rhombohedral Ba2La2MgTi3O12 (R-3m)
functional: r²SCAN
volume: 12.4 Å³/atom

TaNbZn4Tl2 (P4/mmm), 2 + 2 superlattice
functional: PBEsol
volume: 16.8 Å³/atom